Task: estimate the r2SCAN+rVV10 result for RbIBr4 [C2/c, no. 15].
Answer: heat of formation -0.7 eV per atom